Simulation summary

Formula & Symmetry & System & Method & RPBE band gap [eV] & experimental value \\
\hline
MoBe$_{22}$ & Fd-3m, #227 & compare: mixture & RPBE & 0.00 & band gap = 0 eV (cubic, like Be22Re, a metal, no gap) \\
RbLi4F5 & I41/amd & compare: mixture & RPBE & 6.86 & - \\
LiPtGa$_{2}$ & Fm-3m, #225 & compare: mixture & RPBE & 0.00 & - \\